Calculated properties

We ran r2SCAN on As1 Cd4 Cu7 (space group No. 58) and found that its energy above hull is 22 meV/atom, its cohesive energy is 2.89 eV/atom, its states at Fermi level is 0.28 per eV per atom, its unenhanced Sommerfeld coefficient is 7.9 mJ/(mol K²) and its density is 9.06 g/cm³.

We ran r2SCAN on As4 Ga2 Si1 Zn1 (space group No. 121) and found that its vibrational entropy (50 K) is 24.8 J/(mol K), its vibrational entropy (100 K) is 80.0 J/(mol K), its vibrational entropy (200 K) is 176.8 J/(mol K), its vibrational entropy (298 K) is 246.4 J/(mol K), its vibrational entropy (600 K) is 379.2 J/(mol K) and its vibrational entropy (1000 K) is 480.0 J/(mol K).

When Ba1 P8 (space group No. 2) is calculated with r2SCAN, the vibrational entropy (50 K) is 22.5 J/(mol K), the vibrational entropy (100 K) is 71.1 J/(mol K), the vibrational entropy (200 K) is 162.0 J/(mol K), the vibrational entropy (298 K) is 234.0 J/(mol K), the vibrational entropy (600 K) is 377.1 J/(mol K) and the vibrational entropy (1000 K) is 488.7 J/(mol K).

When TiNbO4 (space group C2/m) is calculated with PBEsol+DMFT, the electronic heat capacity coefficient γ is 13.506 mJ/(mol K²).